Computed values

With HSE06 fit to orders, we obtain for cerium vanadate (CeVO4) [No. 12] (transition: Curie) a paramagnetic Curie temperature θ_p by energy-mapping analysis with HSE06 of 10 K.